First-principles data

Crystal; Space group; Functional; Result
Li2NbBiO6; R3; GGA-PBE; "unit cell volume (hexagonal axes, 30 atoms) 369.1 Å³; volume per atom 12.30 Å³"
Co₂Si₂O₇; C2/c, No. 15; PBE+U; unit-cell volume (44 atoms) 512.6 Å³